Computed values

Task: estimate the DFT-r2SCAN result for Tb2Sn2O7 [Fd-3m] (at 300 K).
Answer: 3rd-order/2nd-order force ratio in percent for thermal displacements with classical statistics 14, Γ$_{4ph}$ as a percentage of Γ$_{total}$ for heat-carrying phonons 13 and percent of lattice heat conduction due to interband phonon tunneling 13

Q: What does r2SCAN + SOC give for ZnSnP2 [P-4m2] (remark: The undoped crystal's own electrons and holes change the coefficient by 10 μV/K or more up to 10¹⁸ per cm³ at 900 K, and the second set's often at heavier doping and lower temperature too. Those values hang on the gap, and on giving electrons and holes the same relaxation time. r2SCAN usually makes a gap too narrow. HSE06 gives these bands a gap of 1.27 eV)?
A: The intrinsic σ/τ at 600 K is 0.0017 ×10¹⁸ per Ω m s and the intrinsic σ/τ at 900 K is 0.051 ×10¹⁸ per Ω m s.

Q: What does DFT-r2SCAN give for monoclinic ordered Ba$_{0.5}$Sr$_{1.5}$Ag [C2/m] (remark: metallic, and in good metals electrons carry most of the heat)?
A: The ratio of bulk modulus to shear modulus is 1.89, the longitudinal sound velocity v$_{L}$ is 2.71 km/s, the speed of sound (transverse waves) is 1.51 km/s, the Debye-averaged speed of sound is 1.68 km/s, the Debye characteristic temperature is 143 K and the minimum lattice contribution to the thermal conductivity is 0.26 W m⁻¹ K⁻¹.

Q: What does r2SCAN+rVV10 give for LaYBiAs [R3m]?
A: The minimum Y–As interatomic distance is 2.99 Å, the minimum La–As interatomic distance is 3.07 Å and the minimum Y–Bi interatomic distance is 3.13 Å.

Task: estimate the DFT-r2SCAN result for tetragonal Ca$_{2}$YAg$_{2}$ [P4/mbm].
Answer: bulk elastic modulus 43 GPa

Task: estimate the DD-RSH-CAM result for Mg on Pr's site in PrBO3 [Pnma] (remark: 4f levels left out).
Answer: (+/-) CTL above the VBM 2.19 eV and (+/-) CTL below the CBM 5.83 eV

Q: What does r2SCAN + SOC give for holes in rock-salt SrS [Fm$\bar{3}$m]?
A: The peak τ-scaled power factor σS²/τ at room temperature under the constraint abs(S) ≥ 100 μV K⁻¹ is 11 ×10¹⁰ W/(m K² s).

Task: estimate the DFT-r2SCAN result for orthorhombic Sc$_{3}$TiP$_{4}$ [Cmmm].
Answer: average interband dielectric loss factor ε″ over the 800–2500 nm band 11